Simulation summary

Si2H6Te in Fmm2
functional: r2SCAN+rVV10
M_tot: 0.00 μB per formula unit

YPtAs in P-62m
functional: r²SCAN
M_tot: 0.00 μB per formula unit

Ba2LuNi3O7 in Pmmm
functional: PBE+U
remark: another spin order may be lower
M_tot: 5.00 μB per formula unit

TiMn2O6 in P21, monoclinic
functional: r2SCAN+U
M_tot: 0.00 μB per formula unit